Q: What does HSE06 give for a Zr-for-La substitution in La4O8Si (space group Pnma) (4c site (0.01, 0.25, 0.01))?
A: The (2-/3-) defect level above the top of the valence band is 5.60 eV and the (2-/3-) defect level below the bottom of the conduction band is 0.10 eV.